DFT results

Formula	Symmetry	Functional	Remark	σ_abs at the first O K-edge XAS peak (BSE) [Mb]
triclinic Ag3NOF10	P1, no. 1	the Bethe-Salpeter equation for an X-ray absorption spectrum (on r²SCAN's bands)	-	8.33
hexagonal Ba3Te2O9	P63/mmc, no. 194	the Bethe-Salpeter equation for an X-ray absorption spectrum (on r²SCAN's bands)	at one of O's 2 sites	2.14
rhombohedral Sr2CuO2Br	R-3m, no. 166	the Bethe-Salpeter equation for an X-ray absorption spectrum (on r²SCAN's bands)	-	2.17